Calculated properties

Calculations on trigonal ZrMgSb2 in P-3m1 with r²SCAN+rVV10 yield an E above hull of 12 meV atom⁻¹, an E_coh per atom of 3.98 eV per atom, a density of states at the Fermi level of 0.32 per eV per atom, a Sommerfeld parameter γ from the bare DOS at EF of 3.00 mJ/(mol K²), a mass per unit volume of 5.89 g/cm^3 and a formation enthalpy with spin-orbit coupling of -0.641 eV per atom.

With r²SCAN+rVV10, we obtain for monoclinic Zr2Te3 in C2/m an E above hull of 45 meV atom⁻¹, an E_coh per atom of 4.93 eV per atom, a density of states at the Fermi level of 0.54 per eV per atom, a Sommerfeld parameter γ from the bare DOS at EF of 6.40 mJ/(mol K²), a mass per unit volume of 6.67 g/cm^3 and a formation enthalpy with spin-orbit coupling of -1.026 eV per atom.

Calculations on rhombohedral IrV3Zr2 in R-3m with r²SCAN yield an E above hull of 0.0 meV atom⁻¹, an E_coh per atom of 5.90 eV per atom, a density of states at the Fermi level of 0.43 per eV per atom, a Sommerfeld parameter γ from the bare DOS at EF of 6.06 mJ/(mol K²), a mass per unit volume of 8.84 g/cm^3 and a formation enthalpy with spin-orbit coupling of -0.481 eV per atom.

With r²SCAN, we obtain for orthorhombic Ag2CuCa6 in Immm an E above hull of 78 meV atom⁻¹, an E_coh per atom of 2.56 eV per atom, a density of states at the Fermi level of 0.82 per eV per atom, a Sommerfeld parameter γ from the bare DOS at EF of 17.37 mJ/(mol K²) and a mass per unit volume of 3.13 g/cm^3.

With r²SCAN, we obtain for triclinic Am9O16 in P-1 an E above hull of 0.0 meV atom⁻¹, an E_coh per atom of 5.83 eV per atom, a density of states at the Fermi level of 0.48 per eV per atom, a Sommerfeld parameter γ from the bare DOS at EF of 28.0 mJ/(mol K²), a mass per unit volume of 11.19 g/cm^3 and a formation enthalpy with spin-orbit coupling of -3.292 eV per atom.

With r²SCAN, we obtain for orthorhombic Ni3V in Pmmn an E above hull of 6 meV atom⁻¹, an E_coh per atom of 4.88 eV per atom, a density of states at the Fermi level of 0.79 per eV per atom, a Sommerfeld parameter γ from the bare DOS at EF of 7.48 mJ/(mol K²) and a mass per unit volume of 8.68 g/cm^3.

With r²SCAN, we obtain for NaCa2OsO6 in P21/c an E above hull of 0.0 meV atom⁻¹, an E_coh per atom of 5.22 eV per atom, a density of states at the Fermi level of 0.16 per eV per atom, a Sommerfeld parameter γ from the bare DOS at EF of 3.7 mJ/(mol K²), a mass per unit volume of 5.22 g/cm^3 and a formation enthalpy with spin-orbit coupling of -2.181 eV per atom.

Calculations on cubic Mn4Rb3F12 in Im-3m with r²SCAN+U yield an E above hull of 14 meV atom⁻¹, a density of states at the Fermi level of 0.15 per eV per atom, a Sommerfeld parameter γ from the bare DOS at EF of 6.8 mJ/(mol K²) and a mass per unit volume of 4.08 g/cm^3.

With r²SCAN+rVV10, we obtain for GdHCl in R-3m an E above hull of 0.0 meV atom⁻¹, an E_coh per atom of 4.30 eV per atom, a density of states at the Fermi level of 0.13 per eV per atom, a Sommerfeld parameter γ from the bare DOS at EF of 0.90 mJ/(mol K²) and a mass per unit volume of 5.63 g/cm^3.

With r²SCAN, we obtain for hexagonal Sc2NaS3 in P63/mmc an E above hull of 15 meV atom⁻¹, an E_coh per atom of 5.04 eV per atom, a density of states at the Fermi level of 0.28 per eV per atom, a Sommerfeld parameter γ from the bare DOS at EF of 3.90 mJ/(mol K²) and a mass per unit volume of 2.99 g/cm^3.

With r²SCAN, we obtain for tetragonal Co2La3B2N3 in I4/mmm an E above hull of 23 meV atom⁻¹, an E_coh per atom of 5.88 eV per atom, a density of states at the Fermi level of 0.23 per eV per atom, a Sommerfeld parameter γ from the bare DOS at EF of 5.4 mJ/(mol K²) and a mass per unit volume of 7.14 g/cm^3.

With r²SCAN, we obtain for monoclinic GaZn in C2/m an E above hull of 67 meV atom⁻¹, an E_coh per atom of 2.09 eV per atom, a density of states at the Fermi level of 0.27 per eV per atom, a Sommerfeld parameter γ from the bare DOS at EF of 1.26 mJ/(mol K²) and a mass per unit volume of 6.87 g/cm^3.

Calculations on monoclinic Zn2RhBa6 in P21/c with r²SCAN yield an E above hull of 52 meV atom⁻¹, an E_coh per atom of 2.45 eV per atom, a density of states at the Fermi level of 0.80 per eV per atom, a Sommerfeld parameter γ from the bare DOS at EF of 17.01 mJ/(mol K²) and a mass per unit volume of 4.34 g/cm^3.

With r²SCAN, we obtain for tetragonal Ga2Ni9Co in P4/mmm an E above hull of 5 meV atom⁻¹, an E_coh per atom of 4.54 eV per atom, a density of states at the Fermi level of 0.61 per eV per atom, a Sommerfeld parameter γ from the bare DOS at EF of 17.2 mJ/(mol K²) and a mass per unit volume of 9.20 g/cm^3.

Calculations on trigonal Ni8Sc3Y in P3m1 with r²SCAN yield an E above hull of 27 meV atom⁻¹, an E_coh per atom of 4.88 eV per atom, a density of states at the Fermi level of 0.69 per eV per atom, a Sommerfeld parameter γ from the bare DOS at EF of 19.4 mJ/(mol K²) and a mass per unit volume of 6.92 g/cm^3.

Calculations on monoclinic Rh3Sr4C5 in C2/m with r²SCAN yield an E above hull of 0.0 meV atom⁻¹, an E_coh per atom of 5.38 eV per atom, a density of states at the Fermi level of 0.26 per eV per atom, a Sommerfeld parameter γ from the bare DOS at EF of 7.2 mJ/(mol K²) and a mass per unit volume of 5.23 g/cm^3.